DFT results

BaMgCr$_{2}$O$_{8}$ [P$\bar{3}$m1, no. 164] by r²SCAN (remark: without LO-TO splitting) -> ω$_{max}$(Γ) 996 cm^-1
IrAsTe [P2$_{1}$3, no. 198] by r²SCAN (remark: without LO-TO splitting) -> ω$_{max}$(Γ) 251 cm^-1
CrIr$_{2}$Ge [Fm$\bar{3}$m, no. 225] by r²SCAN (remark: without LO-TO splitting) -> ω$_{max}$(Γ) 256 cm^-1
Cs1 O1 Pa1 S2 [P2$_{1}$/m, No. 11] by r2SCAN+rVV10 (remark: without LO-TO splitting) -> ω$_{max}$(Γ) 789 cm^-1
BaIn$_{2}$H$_{2}$ [P$\bar{3}$m1, no. 164] by PET-OMAD-S (machine-learned potential) (remark: without LO-TO splitting) -> ω$_{max}$(Γ) 1087 cm^-1
CdInGaSe2Te2 [C2], -2.4% uniaxial strain along [001] by GGA-PBEsol (remark: without LO-TO splitting) -> ω$_{max}$(Γ) 234 cm^-1
Pb$_{3}$Cd$_{2}$S$_{5}$ [I4/mmm, no. 139] by MACE-MPA-0 (machine-learned potential) (remark: without LO-TO splitting) -> ω$_{max}$(Γ) 279 cm^-1
Zr3S4Te2 [P3m1], -3% biaxial strain in the (0001) plane by r2SCAN+D3(BJ) (remark: without LO-TO splitting) -> ω$_{max}$(Γ) 353 cm^-1
Nb$_{11}$Ta [Cmmm, no. 65] by GGA-PBEsol (remark: without LO-TO splitting) -> ω$_{max}$(Γ) 220 cm^-1
Ga3AlPAs3 [P3m1] by GFN1-xTB (tight binding) (remark: without LO-TO splitting) -> ω$_{max}$(Γ) 340 cm^-1
Ca$_{2}$PtAuP$_{2}$ [P$\bar{6}$m2, no. 187], +4.5% biaxial strain in the (001) plane by GGA-PBEsol (remark: without LO-TO splitting) -> ω$_{max}$(Γ) 310 cm^-1
TaVO5 [P21/c] by r²SCAN (remark: without LO-TO splitting) -> ω$_{max}$(Γ) 1068 cm^-1